First-principles data

With r²SCAN, we obtain for cubic Laves phase LaMg₂ a unit cell volume of 679.4 Å³ and a number of atoms in the cell of 24.
With r2SCAN+U, we obtain for YbFe2O4 [C2/m] a unit cell volume of 173.5 Å³ and a number of atoms in the cell of 14.